{"formula": "trigonal TaSiGe", "sg": "P3212, trigonal", "xc": "PET-OMat-S (machine-learned potential)", "unit cell volume [Å³]": 140.0, "number of formula units Z": 3, "volume per atom [Å³]": 15.56}
{"formula": "VO2(R)", "xc": "DFT (PBEsol)", "unit cell volume [Å³]": 57.75, "number of atoms in the cell": 6, "volume per atom [Å³]": 9.626}